According to r²SCAN, CaC2-type YbC₂(001) (outermost layer C, subsurface Yb) has a workfunction of 4.4 eV. According to r²SCAN, BiSiF₇ in P2₁ has a calculated minimum vertical band gap in the presence of SOC of 5.06 eV. According to r2SCAN+rVV10, Ta₂Rb₃AsS₁₁ in Cc has a formation energy of -1.0 eV atom⁻¹. According to r²SCAN, the oxygen–aluminum complex (Oᵢ–Al_La) in hexagonal La₂O₃ in P3̄m1 (remark: the host may rearrange around Al_La–O_i(+2); the host may rearrange around O_i(+2)) has an E_b ((Al_La-Oᵢ)⁺² from Al_La⁰ + Oᵢ⁺², positive means attraction) of 0.60 eV. At the r²SCAN level, In₆ScEu in P4/mmm shows a bare plasma frequency ω_pl of 4.29 eV, an RMS Fermi velocity of 5.85 ×10⁵ m/s, an electrical resistivity times electron MFP of 17.3 ×10⁻¹⁶ Ω m², a min. plasma freq. of 4.28 eV, a largest intraband plasma frequency of 4.31 eV and a product of bulk resistivity and mean free path (ρ_0λ) along the optimal axis of 17.1 ×10⁻¹⁶ Ω m². At the r²SCAN level, Rh₂FeSc in Fm3̄m shows a real dielectric function ε_1(633 nm) of 0.03 and an Im(ε) at 633 nm of 23. According to HSE, (H₃O)Br·2H₂O in P1 has a calculated band gap E_g of 5.3 eV. At the r2SCANh level, La₄Si₂O₇Te₃ in I4₁/amd shows a calculated minimum direct band gap of 2.79 eV, a calculated band gap in the presence of spin-orbit coupling of 2.63 eV, a mass per unit volume of 6.06 g/cc and an energy relative to the most stable decomposition products of 58 meV per atom. At the r2SCAN+rVV10 level, KNdS2 in R-3m shows a shear modulus of elasticity of 29.0 GPa, a Young's modulus of 71.8 GPa, a Poisson's ratio (μ) of 0.24, a mass per unit volume of 3.74 g/cc, a B of 44.8 GPa and a universal elastic anisotropy index of 0.54. At the GAM level, CuScY(101) in P4/nmm (11.1 Å film) (remark: doubtful: it includes the strain energy of another functional's geometry) shows a surface energy per unit area of 1.5 J/m2. At the GGA-PBEsol level, La₂SiO₅ in C2/c (-1.5% biaxial strain in the (001) plane) shows a total (electronic + ionic) dielectric constant of 14. According to r2SCAN with HSE06 band edges, O vacancy in BiCuW2O8 in P-1 (site 2i at 0.5 0.73 0.92, in the growth that favours it most) has a charge-state +2 formation energy (E_F at the VB maximum) of 0.87 eV, a charge-state +1 formation energy (E_F at the VB maximum) of 1.97 eV, a charge-state 0 formation energy (E_F at the VB maximum) of 3.14 eV, a charge-state -1 formation energy (E_F at the VB maximum) of 4.60 eV and a charge-state -2 formation energy (E_F at the VB maximum) of 6.34 eV.